Computed values

- MgMn3CoNi3 (space group Pmmm): r2SCAN maximum local magnetic moment 3.54 Bohr magnetons, magnetisation μ0M 1.65 T, absolute DOS spin polarization at EF 96 %, energy by which FM order is favored over the best competing order 53 meV per magnetic atom